Computed values

Experimentally, Pb0.8Sn0.2Te (alloy, Fm-3m) has a band gap of 0.21 eV (300 K, p-type, electrolyte contact, near-surface region, capacitance-voltage extrapolation). Pb₄SnTe₅ in R3̄m was studied in r2SCAN+rVV10 (remark: without spin-orbit coupling), where its computed energy gap equals 0.8 eV.